{"formula": "IrK2O6Tl2", "sg": "C2/m, #12", "xc": "DFT-r2SCAN", "states at Fermi level with spin-orbit coupling [per eV per atom]": 0.28}
{"formula": "AlPt5Zn4", "sg": "P4/mmm, #123", "xc": "DFT-r2SCAN", "states at Fermi level with spin-orbit coupling [per eV per atom]": 0.21, "cohesive energy with spin-orbit coupling [eV/atom]": 4.22}